{"compound": "monoclinic LiLa(CO3)2", "space_group": "C2/c, no. 15", "system": "at 300 K", "method": "r2SCAN", "percentage ratio of third-order to harmonic forces under classical thermal sampling": 13}
{"compound": "monoclinic PdBr2", "space_group": "C2/c, no. 15", "method": "r2SCAN + spin-orbit coupling", "remark": "The undoped crystal's own electrons and holes change the coefficient by 10 μV/K or more up to 10¹⁸ per cm³ at 600 K and up to 10¹⁹ at 900 K, and the second set's often at heavier doping and lower temperature too. Those values, of which some even have their sign reversed, hang on the gap, and on giving electrons and holes the same relaxation time. r2SCAN usually makes a gap too narrow. HSE06 gives these bands a gap of 1.84 eV", "Seebeck coefficient along the maximum-conductivity direction at zero doping and T = 600 K [uV/K]": -589, "Seebeck coefficient along the maximum-conductivity direction at zero doping and T = 900 K [uV/K]": -438, "zero-doping Seebeck coefficient at 600 K in the second most conductive principal direction [uV/K]": -535, "zero-doping Seebeck coefficient at 900 K in the second most conductive principal direction [uV/K]": -432, "intrinsic S at T = 600 K along the principal axis with the smallest σ [uV/K]": 359, "intrinsic S at T = 900 K along the principal axis with the smallest σ [uV/K]": 190}
{"compound": "triclinic HfTi3Se8", "space_group": "P1, no. 1", "method": "SevenNet-l3i5+D3(BJ) (machine-learned potential)", "VRH shear modulus G [GPa]": 26.97, "VRH Young's modulus [GPa]": 71.80, "maximum zone-centre phonon frequency ω_max of the modelled cell [cm^-1]": 264.2, "energy relative to the composition-weighted average of HfSe2 and TiSe2 in their Pca21 forms [meV/atom]": 6.421, "Poisson's ratio from the Hill-averaged bulk and shear moduli": 0.331, "polycrystalline longitudinal elastic wave velocity v_l [km s⁻¹]": 4.064}
{"compound": "Sr4Sn4O11", "space_group": "Pm", "method": "HSE06 + spin-orbit coupling", "Seebeck coefficient S of the undoped material at 600 K [uV/K]": -317, "Seebeck coefficient S of the undoped material at 900 K [uV/K]": -233}
{"compound": "monoclinic Sn3S2Se4", "space_group": "C2/m, no. 12", "system": "free-standing 2D crystal, 2 layers", "method": "SevenNet-0+D3(BJ) (machine-learned potential)", "cleavage energy [J m-2]": 0.3}
{"compound": "hexagonal Mg4Pt2GeSi", "space_group": "P-6m2, no. 187", "method": "r2SCAN", "V_zz at the Ge nucleus [×10²¹ V/m²]": 16.0, "Ge-site field-gradient asymmetry parameter": 0.00, "Ge quadrupolar coupling magnitude [MHz]": 75.9, "highest Ge NQR frequency [MHz]": 12.6, "V_zz at the Si nucleus [×10²¹ V/m²]": 5.66, "Si-site field-gradient asymmetry parameter": 0.00}
{"compound": "tetragonal Ba3In2O6", "space_group": "I4/mmm, no. 139", "system": "neutral In-site vacancy, In-rich", "method": "r2SCAN", "unrelaxed defect formation energy [eV]": 8.37, "net magnetic moment change Δμ [μB]": 1}
{"compound": "Ta2Co", "space_group": "I4/mcm", "method": "PBEsol+DMFT", "max. long-lived d moment (PM state) [μB]": 0.091, "maximum equal-time d-shell moment [μB]": 1.434, "mass enhancement m*/m": 1.077}
{"compound": "monoclinic Li4NiMoO6", "space_group": "C2, no. 5", "method": "r2SCAN+U", "N_v at 300 K [cm^-3]": 8.1e+19, "energy separation to the next valence band of the same spin [eV]": 0.10, "energy distance to the opposite-spin VBM [eV]": 0.49}
{"compound": "orthorhombic Sc11Ag4Zn9", "space_group": "Cmmm, no. 65", "method": "r2SCAN", "3d-projected local density of states at the Fermi level per eV per scandium atom": 1.14, "4d-projected local density of states at the Fermi level per eV per silver atom": 0.050, "3d-projected local density of states at the Fermi level per eV per zinc atom": 0.018}
{"compound": "orthorhombic Sr3SnAs4", "space_group": "Pnma, no. 62", "system": "Se substitutional on As, site 4c at 0.18 0.25 0.79, in the growth that favours it most", "method": "r2SCAN+rVV10 with HSE06 band edges", "remark": "further charges may be stable", "defect formation energy of the +1 charge state for E_F at the valence band edge [eV]": 0.37}
{"compound": "trigonal Sr3Ga3Ge2SbO14", "space_group": "P321, no. 150", "method": "r2SCAN", "remark": "signs depend on the cell's orientation", "r11^el [pm/V]": 0.46, "r41^el [pm/V]": 0.00}
{"compound": "tetragonal Zr5RhZn4", "space_group": "P4/mmm, no. 123", "method": "r2SCAN", "L*": 80, "CIELAB a*": -2, "CIELAB b* (+ yellow, − blue)": 5, "C*": 6}
{"compound": "Ba5Si2N6", "space_group": "P212121", "system": "interstitial Si, in equilibrium with the phases into which the crystal would decompose", "method": "r2SCAN with HSE06 band edges", "defect formation energy of the +1 charge state for E_F at the valence band edge [eV]": 2.93, "defect formation energy of the 0 charge state for E_F at the valence band edge [eV]": 4.71}
{"compound": "rhombohedral Ge3As2Te6", "space_group": "R3m, no. 160", "system": "mobile holes (h⁺)", "method": "HSE06 + spin-orbit coupling", "thermopower at 900 K for a doping level of 1e+18 cm⁻³ [uV/K]": 22, "thermopower at 900 K for a doping level of 1e+19 cm⁻³ [uV/K]": 23, "thermopower at 900 K for a doping level of 1e+20 cm⁻³ [uV/K]": 34}
{"compound": "NaTlRuBr6", "space_group": "C2", "method": "r2SCAN+rVV10 shifted to the HSE06 gap", "calculated E_onset − E_g [eV]": 0.06, "lowest photon energy with direct absorption coefficient α_dir ≥ 10 μm⁻¹ [eV]": 1.68, "linear absorption coefficient (direct transitions, 589 nm) [per μm]": 15, "maximum theoretical PV efficiency for a 0.5-micrometer-thick absorber (direct absorption only) [%]": 30.2}
{"compound": "monoclinic RbRh4O8", "space_group": "C2/m, no. 12", "method": "HSE06", "max abs(m) in Rh atomic spheres [μB]": 0.36, "max abs(m) in O atomic spheres [μB]": 0.30}
{"compound": "triclinic C14H15ClN4O", "space_group": "P-1, no. 2", "method": "r2SCAN+rVV10", "V_zz at the O nucleus [×10²¹ V/m²]": -17.1, "O-site field-gradient asymmetry parameter": 0.12, "O quadrupolar coupling magnitude [MHz]": 10.6, "highest O NQR frequency [MHz]": 3.17, "V_zz at the Cl nucleus [×10²¹ V/m²]": 34.6, "Cl-site field-gradient asymmetry parameter": 0.20}
{"compound": "orthorhombic ThNiAg", "space_group": "Cmcm, no. 63", "method": "r2SCAN", "volume per atom [Å3/atom]": 20}
{"compound": "tetragonal WMn2Ge", "space_group": "P4/mmm, no. 123", "system": "+0.75% biaxial strain in the (001) plane", "method": "r2SCAN-L", "DOS near E_F (about ±0.2 eV) [states/eV per atom]": 0.383, "mean Fermi speed [10⁵ m/s]": 3.648, "energy difference ΔE with respect to the unstrained lattice [meV/atom]": 1.901, "mean in-plane stress σ_∥ (positive = tensile) [GPa]": 3.458}
{"compound": "hexagonal Tl3OI", "space_group": "P63/mmc, no. 194", "method": "r2SCAN+rVV10", "m_e* (DOS) [m0]": 1.1, "electron effective density of states (Nc) at 300 K [cm^-3]": 2.8e+19, "energy separation to the next conduction band [eV]": 0.11, "effective mass of holes [m0]": 0.42, "m_dh* [m0]": 0.92, "N_v at 300 K [cm^-3]": 2.2e+19}
{"compound": "monoclinic Ag2PbO2", "space_group": "C2/c, no. 15", "method": "r2SCAN", "shear modulus of elasticity [GPa]": 16.1, "Young's modulus E [GPa]": 43.4, "ν": 0.35, "density ρ [g/cm³]": 8.55, "bulk modulus [GPa]": 41.4, "universal elastic anisotropy (A_U)": 1.4}
{"compound": "tetragonal Ge3O4", "space_group": "P42/mbc, no. 135", "system": "at 300 K", "method": "r2SCAN", "median heat-carrier speed in the most thermally conductive direction [km s⁻¹]": 2.7, "median lifetime of heat-carrying phonons along the direction of highest thermal conductivity [ps]": 27}
{"compound": "tetragonal Ti8Rh", "space_group": "I4/mmm, no. 139", "method": "r2SCAN", "volume per atom [Å3/atom]": 16}
{"compound": "orthorhombic SrPdAu2Ge", "space_group": "Imm2, no. 44", "method": "r2SCAN", "unscreened Drude plasma energy [eV]": 5.04, "unscreened plasma energy (minimum over polarisation directions) [eV]": 4.56, "position of the lowest plasmon resonance [eV]": 11.21, "−Re(ε)/Im(ε) at a wavelength of 633 nm": 0.25, "absorptance averaged over the solar spectrum in the opaque limit [%]": 39, "daylight transmittance of a 10 nm film [%]": 34}
{"compound": "monoclinic Al3Ga2Sb2As3", "space_group": "Cm, no. 8", "method": "PBEsol", "calculated direct band gap [eV]": 0.930}
{"compound": "monoclinic C10H12Br4N2Pb", "space_group": "C2/m, no. 12", "method": "r2SCAN+rVV10", "V_zz at the N nucleus [×10²¹ V/m²]": 2.03, "N-site field-gradient asymmetry parameter": 0.24, "N quadrupolar coupling magnitude [MHz]": 1.00, "highest N NQR frequency [MHz]": 0.810, "V_zz at the Pb nucleus [×10²¹ V/m²]": -2.98, "Pb-site field-gradient asymmetry parameter": 0.40}
{"compound": "Ge2Si3", "space_group": "Cm", "method": "HSE06", "calculated direct band gap [eV]": 1.391}
{"compound": "tetragonal LuCo2Ge2", "space_group": "I4/mmm, no. 139", "method": "r2SCAN", "L*": 71, "CIELAB a*": 4, "CIELAB b* (+ yellow, − blue)": -2, "C*": 4}
{"compound": "AmO2", "space_group": "Fm-3m", "method": "r2SCAN", "saturation magnetization [T]": 1.50, "DOS spin polarization at E_F [%]": 100}
{"compound": "orthorhombic CdSb", "space_group": "Pbca, no. 61", "method": "vdW-DF2", "G (polycrystalline average) [GPa]": 11.3, "isotropic modulus of elasticity E [GPa]": 29.5, "isotropic transverse contraction ratio": 0.307, "elastic tensor component C11 [GPa]": 25.6, "elastic tensor component C12 [GPa]": 20.3, "elastic tensor component C13 [GPa]": 20.8}
{"compound": "cubic MgTi4O8", "space_group": "F-43m, no. 216", "method": "PBEsol", "shear modulus of elasticity [GPa]": 63, "Young's modulus E [GPa]": 165}